Simulation summary

compound	space group	case	method	remark	result
terbium manganese silicide (TbMn4Si2)	#136	(110) slab	r2SCAN meta-GGA	-	surface energy σ 1.7 J/m2
Fe2ZrGa intermetallic	#51	-	r2SCAN meta-GGA	-	d(log moment)/d(log volume) 1.08; bulk modulus B 125 GPa
alpha-Co2P2O7	#14	-	r2SCAN+U	-	Pugh ratio (K/G) 2.36; longitudinal sound velocity 7.18 km s⁻¹; shear-wave speed cs 3.74 km s⁻¹; mean sound speed 4.18 km s⁻¹; ΘD 559 K; theoretical minimum κL 1.6 W/(m·K)
manganese cobalt antimonide (Mn2CoSb)	#216	-	DFT (PBEsol)	-	DOS near EF (about ±0.4 eV) 0.802 states/eV per atom; spin polarization near the Fermi level 73.45 %; largest on-site spin moment 2.949 Bohr magnetons
scandium zinc indium oxide (ScZn3InO6)	#160	at 2 GPa	DFT (PBEsol)	-	lowest zone-center optical phonon frequency (negative if imaginary) 53.82 1/cm; mean high-frequency relative permittivity 4.701; directionally averaged long-wavelength refractive index 2.168
Ag2GaBS4	#82	substitutional Si impurity at the Ga site (SiGa), in the growth that favours it most	r2SCAN with HSE06 band edges	-	formation energy (charge +1, Fermi level at VBM) -0.32 eV; formation energy (charge 0, Fermi level at VBM) 2.17 eV; formation energy (charge -1, Fermi level at VBM) 3.76 eV
GdSI	#59	-	r2SCAN+rVV10	-	a-axis electron effective mass 3.6 mₑ; electron effective mass along [010] 5.4 mₑ; electron effective mass along c 44 mₑ
ordered Cs0.75K0.25Te	#71	-	r2SCAN+rVV10	-	energy above hull (E_hull) 97 meV atom⁻¹; cohesive energy 2.64 eV/atom; calculated density 3.86 g/cm3; E_form (SOC) -0.980 eV/atom
UGeTe	#139	-	r2SCAN meta-GGA	-	magnetic moment 0.0 μB per atom
hexagonal GeO2	-	N–Si defect pair (NO–SiGe)	PBE0	-	ε(+1/0) − Ev 1.98 eV; ε(0/−1) − Ev 4.03 eV
sodium yttrium indium selenide (Na4Y3InSe8)	#166	-	r2SCAN+rVV10	-	average partial charge on sodium by Bader partitioning 0.86 e; average partial charge on yttrium by Bader partitioning 1.97 e; average partial charge on indium by Bader partitioning 1.28 e; average partial charge on selenium by Bader partitioning -1.33 e
cubic boron nitride (110) grown on hexagonal tungsten diselenide (0001)	-	-	r2SCAN+rVV10 with HSE06 band edges	-	valence band offset ΔEv (positive if lower in WSe2) -2.93 eV; conduction band offset ΔEc (positive if lower in WSe2) 1.45 eV
CuSi2Sb3	Cc	(11-1) surface	r2SCAN meta-GGA	-	surface energy σ 0.6 J/m2
lanthanum yttrium selenide (La6YSe8)	#225	-	r2SCAN+rVV10	metallic, and in good metals electrons carry most of the heat	Pugh ratio (K/G) 1.92; longitudinal sound velocity 4.35 km s⁻¹; shear-wave speed cs 2.41 km s⁻¹; mean sound speed 2.68 km s⁻¹; ΘD 259 K; theoretical minimum κL 0.54 W/(m·K)
Na3Os5Pb2 intermetallic	#2	no spin	r2SCAN meta-GGA	-	calculated density 10.95 g/cm3; cohesive energy 4.99 eV/atom; density of states at the Fermi level 0.495 per eV per atom
HfGe2	Cmcm	-	PBEsol+SOC	-	Drude plasma frequency 3.4 eV; RMS Fermi speed 0.51 ×10⁶ m/s; ω_log 16 meV; coupling-weighted RMS phonon energy 19 meV; EPC constant λ × second moment of the phonon energy ⟨ω²⟩ 120 meV²; phonon energy ħω where cumulative λ(ω) reaches λ/2 16 meV
WNi7 intermetallic	#187	-1.5% uniaxial strain along [1-100]	r2SCAN meta-GGA	-	theoretical bandgap energy 0.0 eV
stannite Cu2HgSiTe4	I-42m	La on Hg's site, in the growth that favours it most	r2SCAN+rVV10 with HSE06 band edges	-	defect formation energy with EF halfway between the VBM and CBM 1.91 eV
vanadium gallium carbide (V3GaC)	#63	-	r2SCAN meta-GGA	-	C_abs/V of a small sphere in water (400–700 nm) 13 μm²/μm³; C_abs/V of a small sphere in water (700–1350 nm) 4.5 μm²/μm³
ordered CdS0.5Se0.5	#122	-	DD-r2SCANH	-	theoretical bandgap energy 2.0 eV
cubic boron arsenide (100) grown on cubic lutetium nitride (100)	-	-	r2SCAN+rVV10 with HSE06 band edges	-	valence band offset ΔEv (positive if lower in LuN) 0.890 eV; conduction band offset ΔEc (positive if lower in LuN) 1.58 eV
HgZn4SeTe4	Cm	+1.5% biaxial strain in the (001) plane	PET-OMAD-S (machine-learned potential)	-	lowest zone-center optical phonon frequency (negative if imaginary) 25.88 1/cm
Rb2Sr2(CO3)3	I213	-	r2SCAN meta-GGA	-	formation energy per atom -2.2 eV/atom
IrCo2Al4 intermetallic	#166	-	optB88-vdW	-	DOS near EF (about ±0.4 eV) 0.576 states/eV per atom
Co3Pd intermetallic	#139	-	r2SCAN meta-GGA	-	average partial charge on cobalt by Bader partitioning 0.20 e; average partial charge on palladium by Bader partitioning -0.61 e
barium copper arsenide (Ba2CuAs)	#225	-	DFT (PBEsol)	doubtful: the gap is so narrow that the bands may be inverted	effective mass of electrons 0.12 mₑ
silver bismuth sulfide (Ag3BiS3)	#14	-	r2SCAN meta-GGA	-	energy above hull (E_hull) 5 meV atom⁻¹; cohesive energy 3.05 eV/atom; calculated density 6.67 g/cm3; E_form (SOC) -0.194 eV/atom
Ag2GeS2Te	#44	-	SevenNet-0 (machine-learned potential)	-	lowest zone-center optical phonon frequency (negative if imaginary) 22.38 1/cm
NbVPd2 intermetallic	#123	-	r2SCAN meta-GGA	-	nearest-neighbour bond length d(V–Pd) 2.73 Å; closest Nb–Nb contact distance 2.78 Å
MnFe2I6Br2	P-3	-	r2SCAN+U+rVV10	-	average partial charge on manganese by Bader partitioning 1.21 e; average partial charge on iron by Bader partitioning 1.22 e; average partial charge on iodine by Bader partitioning -0.45 e; average partial charge on bromine by Bader partitioning -0.47 e
Fm-3m Ir(110) on P-43m Cu3TaS4(110)	-	-	r2SCAN+rVV10	-	shortest interatomic distance across the interface 2.20 Å; interface dipole (ID) -0.939 eV
bilayer with germanium monosulfide on top of WSi2N4	-	-	r2SCAN+rVV10 with HSE06 band edges	this method failed a lab check: barrier for holes	valence band offset ΔEv (positive if lower in GeS) -0.236 eV